DFT results

trigonal SrCoO6I (P312) | DFT (r2SCAN) (remark: doubtful) | effective mass of electrons: 2.57 m0
Ca4AgGa (P4/mmm) | DFT (r2SCAN) | principal component of the electric field gradient at the silver site: -1.72 ×10²¹ V/m² | electric field gradient asymmetry η at the silver nucleus: 0.00 | principal component of the electric field gradient at the gallium site: -3.57 ×10²¹ V/m² | electric field gradient asymmetry η at the gallium nucleus: 0.00 | absolute value of eQV_zz/h at the gallium nucleus: 14.8 MHz | highest Ga NQR frequency: 7.38 MHz
m-HfO2, Ba_Hf-Ca_Hf | DFT (r2SCAN) (remark: the host may rearrange around Ba_Hf–Ca_Hf(0); the host may rearrange around Ba_Hf–Ca_Hf(-2)) | (0/2−) charge transition level above the VBM: 0.74 eV
cubic Ca4SbTe3 (Pm-3m) | r2SCAN+rVV10 | 3d-projected local density of states at the Fermi level per eV per calcium atom: 0.16 | 5s-projected local density of states at the Fermi level per eV per antimony atom: 0.004 | 5p-projected local density of states at the Fermi level per eV per antimony atom: 2.59 | 5s-projected local density of states at the Fermi level per eV per tellurium atom: 0.002 | 5p-projected local density of states at the Fermi level per eV per tellurium atom: 0.33
glassy Hf21.4Y14.3O64.3 | DFT (r2SCAN) (remark: a learned potential made the glass) | ε(0): 20.498
tetragonal FePt3Co12 (P4/mmm) | EAM (force field) | B0: 184 GPa
trigonal BaVTeO6 (P-31c) | DFT (r2SCAN) | shear modulus μ: 41.0 GPa | Young's modulus: 108 GPa | Poisson's ratio: 0.32 | density: 5.10 g/cm^3 | inverse volume compressibility: 88.1 GPa | universal elastic anisotropy (AU): 1.8
hexagonal Mg6PdBi2 (P-62m) | DFT (r2SCAN) | real part of the dielectric function at 633 nm: 4.1 | ε2 at 633 nm: 24
P-4m2 InGaAs2(112) [zincblende (110)]/Fmmm Cs2P3(100) interface | r2SCAN+rVV10 with HSE06 band edges | ΔEv (InGaAs2 relative to Cs2P3): -0.00334 eV | ΔEc (InGaAs2 relative to Cs2P3): -0.833 eV
orthorhombic AlSF (Amm2) | DFT-LDA | calculated Eg (direct): 2.978 eV
tetragonal Ca2NiCoO6 (I4/m) | hybrid DFT (HSE06) | calculated bandgap energy: 0.0 eV
orthorhombic Cs2PtCl2Br2 (Pmm2) | hybrid DFT (HSE06) | G_Hill: 5.32 GPa | Young's modulus E in the Hill approximation: 13.35 GPa | Voigt-Reuss-Hill Poisson ratio ν_VRH: 0.254 | aggregate compressional wave velocity VP: 2.011 km/s | transverse elastic wave velocity in the polycrystal: 1.154 km/s | elastic Debye temperature θD: 110.6 K